DFT results

| Compound | Space group | Functional | Remark | Result |
|---|---|---|---|---|
| LaNiIn4 | Cmcm | r2SCAN+rVV10 | - | cell volume V 542.6 Å³; number of atoms in the cell 24 |
| Ta₃SbS₁₀ | #99 | DFT (PBE) | - | cell volume V (Z = 1) 542.4 Å³ |
| C₁₂H₁₄CuN₄O₄ | #4 | r2SCAN+rVV10 | - | cell volume V (Z = 2) 661.5 Å³ |
| Zr₄Te₃ | #12 | r2SCAN+rVV10 | - | cell volume V (Z = 4) 736.1 Å³ |
| CoTiSi | #189 | DFT (PBEsol) | - | cell volume V 113.1 Å³; number of atoms in the cell 9 |
| Al₂GaLa₂Ge | #38 | HISS | - | cell volume V (Z = 2) 286.5 Å³ |
| PtCo₄Fe₃ | #65 | EAM (force field) | doubtful: it relaxed to a cell whose proportions differ from the given one's by over 8% | cell volume V (16 atoms) 181.8 Å³ |
| SnNi₂Ru | #225 | MACE-MPA-0 (machine-learned potential) | - | cell volume V 222.4 Å³; number of atoms in the cell 16; volume per atom 13.90 Å³ |